formula, symmetry, functional, result
Mg2PdSi, R3m, r²SCAN, interband imaginary permittivity ε″ at 0.5 eV 14; interband imaginary permittivity ε″ at 0.75 eV 5.4; interband imaginary permittivity ε″ at 1 eV 4.7; interband imaginary permittivity ε″ at 1.25 eV 9.5; interband imaginary permittivity ε″ at 1.5 eV 11; interband imaginary permittivity ε″ at 2 eV 9.9
Ni5Al3Ge2, Cmcm, r²SCAN, interband imaginary permittivity ε″ at 0.5 eV 48; interband imaginary permittivity ε″ at 0.75 eV 37; interband imaginary permittivity ε″ at 1 eV 34; interband imaginary permittivity ε″ at 1.25 eV 22; interband imaginary permittivity ε″ at 1.5 eV 17; interband imaginary permittivity ε″ at 2 eV 13
PdH (palladium hydride), Fm-3m, r²SCAN, interband imaginary permittivity ε″ at 0.5 eV 0.00; interband imaginary permittivity ε″ at 0.75 eV 0.45; interband imaginary permittivity ε″ at 1 eV 11; interband imaginary permittivity ε″ at 1.25 eV 15; interband imaginary permittivity ε″ at 1.5 eV 13; interband imaginary permittivity ε″ at 2 eV 9.2
Ti2CoNi9, P4/mmm, r²SCAN, interband imaginary permittivity ε″ at 0.5 eV 47; interband imaginary permittivity ε″ at 0.75 eV 39; interband imaginary permittivity ε″ at 1 eV 56; interband imaginary permittivity ε″ at 1.25 eV 55; interband imaginary permittivity ε″ at 1.5 eV 59; interband imaginary permittivity ε″ at 2 eV 35
La5CTe4, I4, r2SCAN+rVV10, interband imaginary permittivity ε″ at 3 eV 5.0; interband imaginary permittivity ε″ at 5 eV 9.5
SrPd5Au7, Imm2, r²SCAN, interband imaginary permittivity ε″ at 0.5 eV 103; interband imaginary permittivity ε″ at 0.75 eV 49; interband imaginary permittivity ε″ at 1 eV 27; interband imaginary permittivity ε″ at 1.25 eV 21; interband imaginary permittivity ε″ at 1.5 eV 18; interband imaginary permittivity ε″ at 2 eV 14
CaCu2Ga3, P6/mmm, r²SCAN, interband imaginary permittivity ε″ at 0.5 eV 32; interband imaginary permittivity ε″ at 0.75 eV 13; interband imaginary permittivity ε″ at 1 eV 23; interband imaginary permittivity ε″ at 1.25 eV 42; interband imaginary permittivity ε″ at 1.5 eV 40; interband imaginary permittivity ε″ at 2 eV 13
TaCoNiGa, F-43m, r²SCAN, interband imaginary permittivity ε″ at 0.5 eV 42; interband imaginary permittivity ε″ at 0.75 eV 45; interband imaginary permittivity ε″ at 1 eV 65; interband imaginary permittivity ε″ at 1.25 eV 26; interband imaginary permittivity ε″ at 1.5 eV 17; interband imaginary permittivity ε″ at 2 eV 15
MoFe2Ni, I-4m2, r²SCAN, interband imaginary permittivity ε″ at 0.5 eV 54; interband imaginary permittivity ε″ at 0.75 eV 45; interband imaginary permittivity ε″ at 1 eV 41; interband imaginary permittivity ε″ at 1.25 eV 33; interband imaginary permittivity ε″ at 1.5 eV 35; interband imaginary permittivity ε″ at 2 eV 32
LaPdZn2Si, Imm2, r²SCAN, interband imaginary permittivity ε″ at 0.5 eV 29; interband imaginary permittivity ε″ at 0.75 eV 36; interband imaginary permittivity ε″ at 1 eV 31; interband imaginary permittivity ε″ at 1.25 eV 25; interband imaginary permittivity ε″ at 1.5 eV 24; interband imaginary permittivity ε″ at 2 eV 14
BaPtZn2, R-3m, r²SCAN, interband imaginary permittivity ε″ at 3 eV 7.2; interband imaginary permittivity ε″ at 5 eV 4.6
MgRuGe, I4mm, r²SCAN, interband imaginary permittivity ε″ at 3 eV 20; interband imaginary permittivity ε″ at 5 eV 18
Ca2Pd2Ag3, C2/m, r²SCAN, interband imaginary permittivity ε″ at 3 eV 7.1; interband imaginary permittivity ε″ at 5 eV 4.5
La2Pd4Pt2Ge, I4/mmm, r²SCAN, interband imaginary permittivity ε″ at 0.5 eV 85; interband imaginary permittivity ε″ at 0.75 eV 47; interband imaginary permittivity ε″ at 1 eV 30; interband imaginary permittivity ε″ at 1.25 eV 29; interband imaginary permittivity ε″ at 1.5 eV 24; interband imaginary permittivity ε″ at 2 eV 16
Zr5In3Se, P63/mcm, r²SCAN, interband imaginary permittivity ε″ at 3 eV 12; interband imaginary permittivity ε″ at 5 eV 9.8
TaNiIr2, P4/mmm, r²SCAN, interband imaginary permittivity ε″ at 0.5 eV 24; interband imaginary permittivity ε″ at 0.75 eV 29; interband imaginary permittivity ε″ at 1 eV 26; interband imaginary permittivity ε″ at 1.25 eV 28; interband imaginary permittivity ε″ at 1.5 eV 31; interband imaginary permittivity ε″ at 2 eV 37